Simulation summary

r²SCAN run on YBiO4 [#15] finished: unit-cell volume (24 atoms) = 316.5 Å³
r²SCAN+U run on Ca8Cr3IrV4O24 [#2] finished: unit cell volume = 428.8 Å³, number of atoms in the cell = 40